When Ga2MoO6 (P42/mnm, #136) is calculated with DFT-r2SCAN (remark: no self-trapped carrier was found), the electron self-trapping energy is 0.00 eV.

We ran DFT-r2SCAN on BaTiO3 (P-1, #2) and found that its electron self-trapping energy is 0.76 eV, its depth of the self-trapped electron's level is 1.88 eV and its depth of the level of an electron self-trapped on Ti is 1.88 eV.

We ran DFT-r2SCAN on WO3 (Pnma, #62) (remark: no self-trapped carrier was found) and found that its electron self-trapping energy is 0.00 eV.